{"compound": "AlMn3Cr2", "space_group": "P4/mmm, no. 123", "method": "r²SCAN", "unit-cell volume [Å³]": 67.31, "number of formula units Z": 1, "volume per atom [Å³]": 11.22}
{"compound": "Zr2Y", "space_group": "P6/mmm, no. 191", "method": "r²SCAN", "unit-cell volume (3 atoms) [Å³]": 77.10}
{"compound": "NbTaSrCa3O9", "space_group": "P3m1, no. 156", "method": "r2SCAN+D3(BJ)", "unit-cell volume (15 atoms) [Å³]": 223.1}
{"compound": "Al5Sc4La2", "space_group": "I4/mmm, no. 139", "method": "r²SCAN", "unit-cell volume [Å³]": 497.0, "number of atoms in the cell": 22}
{"compound": "CuNi2Co", "space_group": "P3m1, no. 156", "method": "PET-OMat-S (machine-learned potential)", "unit-cell volume (Z = 1) [Å³]": 44.19}
{"compound": "Pd3NiBa2P8", "space_group": "P-4m2, no. 115", "method": "r²SCAN", "unit-cell volume [Å³]": 270.4, "number of formula units Z": 1, "volume per atom [Å³]": 19.31}
{"compound": "K2NbAsO6", "space_group": "Fm-3m", "method": "r²SCAN", "unit-cell volume [Å³]": 456.5, "number of atoms in the cell": 40}
{"compound": "Ga3InAs3Sb", "space_group": "Pm, no. 6", "method": "HSE", "unit-cell volume [Å³]": 206.6, "number of atoms in the cell": 8, "volume per atom [Å³]": 25.82}
{"compound": "Mg3BN3", "space_group": "P63/m", "method": "DFT-LDA", "unit-cell volume (14 atoms) [Å³]": 136.7}
{"compound": "Sc2SeP", "space_group": "R-3m, no. 166", "method": "AM05", "unit-cell volume (hexagonal axes, 12 atoms) [Å³]": 227.6, "volume per atom [Å³]": 18.97}
{"compound": "Ba2HfIrO6", "space_group": "Fm-3m", "method": "r²SCAN", "unit-cell volume (Z = 4) [Å³]": 547.2}
{"compound": "Mg5Cu", "space_group": "P-62m", "method": "GGA-PBEsol", "unit-cell volume [Å³]": 117.2, "number of formula units Z": 1}
{"compound": "Cu2Nb", "space_group": "I4/mmm, no. 139", "method": "r²SCAN", "unit-cell volume [Å³]": 82.05, "number of formula units Z": 2, "volume per atom [Å³]": 13.67}
{"compound": "Ga9Cu2Ba3", "space_group": "Immm, no. 71", "method": "r²SCAN", "unit-cell volume (28 atoms) [Å³]": 624.1, "volume per atom [Å³]": 22.29}
{"compound": "GaKSe2", "space_group": "I-42d, no. 122", "method": "HSE", "unit-cell volume (16 atoms) [Å³]": 468.9}
{"compound": "Zn2SeTe", "space_group": "I-42d, no. 122", "method": "PET-OMat-S+D3(BJ) (machine-learned potential)", "unit-cell volume [Å³]": 405.1, "number of formula units Z": 4}
{"compound": "RhYB4", "space_group": "Cmmm, no. 65", "method": "r²SCAN", "unit-cell volume (Z = 4) [Å³]": 244.6}
{"compound": "InWO4", "space_group": "P2_1/c, no. 14", "method": "PET-OMAD-S (machine-learned potential)", "unit-cell volume (12 atoms) [Å³]": 145.5, "volume per atom [Å³]": 12.13}
{"compound": "LaSiI", "space_group": "P-3m1, no. 164", "method": "r2SCAN+rVV10", "unit-cell volume (6 atoms) [Å³]": 182.9}
{"compound": "Na2Te", "space_group": "P6_3/mmc, no. 194", "method": "r²SCAN", "unit-cell volume (Z = 2) [Å³]": 166.5, "volume per atom [Å³]": 27.75}
{"compound": "Sr4S3", "space_group": "I-43d, no. 220", "method": "r²SCAN", "unit-cell volume (28 atoms) [Å³]": 744.0}
{"compound": "Al3AsTe3", "space_group": "Cm, no. 8", "method": "r2SCAN+rVV10", "unit-cell volume (Z = 2) [Å³]": 401.2}
{"compound": "Fe2VTiTa4", "space_group": "P4/mmm, no. 123", "method": "MACE-MPA-0 (machine-learned potential)", "unit-cell volume [Å³]": 124.6, "number of formula units Z": 1, "volume per atom [Å³]": 15.58}
{"compound": "LiSc2Te3", "space_group": "Immm", "method": "r2SCAN+rVV10", "unit-cell volume [Å³]": 302.4, "number of formula units Z": 2, "volume per atom [Å³]": 25.20}
{"compound": "Mo3Ti", "space_group": "Cmmm, no. 65", "method": "PET-MAD-S 1.6 (machine-learned potential)", "unit-cell volume [Å³]": 126.8, "number of atoms in the cell": 8}
{"compound": "YLu3As2SbBi", "space_group": "Pm, no. 6", "method": "r²SCAN", "unit-cell volume (8 atoms) [Å³]": 210.0}
{"compound": "SnZn2SiAs3P", "space_group": "P1, no. 1", "method": "r²SCAN", "unit-cell volume [Å³]": 181.0, "number of formula units Z": 1, "volume per atom [Å³]": 22.63}
{"compound": "Ga2InAgLa", "space_group": "Imm2, no. 44", "method": "PET-OMAD-S (machine-learned potential)", "unit-cell volume [Å³]": 216.0, "number of formula units Z": 2}
{"compound": "TaSi", "space_group": "P6_3/mmc, no. 194", "method": "DFT-LDA", "unit-cell volume (4 atoms) [Å³]": 80.27}
{"compound": "Pd4CaP2", "space_group": "P4_2/mnm, no. 136", "method": "r2SCAN+D3(BJ)", "unit-cell volume [Å³]": 220.6, "number of atoms in the cell": 14}
{"compound": "Ca2Pb2AsP", "space_group": "P4mm", "method": "DFT-LDA", "unit-cell volume [Å³]": 156.2, "number of atoms in the cell": 6}
{"compound": "fcc Ca", "space_group": "Fm-3m", "method": "PET-MAD-S 1.6 (machine-learned potential)", "unit-cell volume [Å³]": 172.5, "number of atoms in the cell": 4}